formula, space group, method, negative of the reaction energy for F₂ uptake [eV per molecule], gravimetric F₂ uptake in the first step [%]
Ge1 Mo1 Zr1, "Pnma, No. 62", r²SCAN, 9.29, 29.3
Ga1 Sn3 Zr5, "P6₃/mcm, No. 193", r²SCAN, 9.51, 25.0